Compound	Symmetry	Functional	Remark	Heat of formation [eV atom⁻¹]	lab value
La6MgFe2	Immm	r2SCAN	-	0.07	-
InAl2C	P63/mmc	PBEsol	-	0.00	-
Ba4PdAu	P4/mmm	r2SCAN	-	-0.48	-
GaVO3	P-1	r2SCAN+U	-	-2.35	-
rutile NiF2	P42/mnm	r2SCAN+U	-	-2.31	formation enthalpy -157.2 kcal/mol, or -2.272 eV/atom (298 K)
Y5Ni2Au3Pb5	Imm2	r2SCAN	-	-0.70	-
Si5GeSn4	R3m	PBEsol	-	0.11	-
LiAuThTe3	Cmcm	r2SCAN+rVV10	-	-1.00	-
CaRhSn	P4/nmm	r2SCAN	-	-0.73	-
Tb2Au2In	P4/mbm	r2SCAN	-	-0.93	-
RuPdAs	P4/nmm	PET-MAD-S 1.6 (machine-learned potential)	-	-0.24	-
PdAuIn2	P4/mmm	SevenNet-l3i5 (machine-learned potential)	doubtful: it relaxed to a cell whose proportions differ from the given one's by over 8%	-0.31	-
U2PtC2	I4/mmm	HSE06	doubtful	-0.72	-
PtPd3	R-3m	HSE06	-	-0.02	-
Sr2Pt4CuP3	P-4m2	r2SCAN	-	-0.85	-
NaAu2F7	C2/c	r2SCAN	-	-1.59	-
Ba2Ge	Fm-3m	r2SCAN	-	-0.60	-
V4MoSe10	R3m	r2SCAN+rVV10	-	-0.83	-
Ag2V3TeS6	Pm	r2SCAN	-	-0.84	-
Ba5Y8Zn4O21	I4/m	r2SCAN	-	-3.15	-
Ag5Si2Te7	C2	r2SCAN+rVV10	-	-0.06	-
Ti2C	Cmcm	vdW-DF-cx	doubtful: it includes the strain energy of another functional's geometry	-0.69	-
Co2RuSi2	R3m	PBEsol	-	-0.42	-
Hf3Zn2In	P4/mmm	rSCAN	doubtful: it includes the strain energy of another functional's geometry	-0.21	-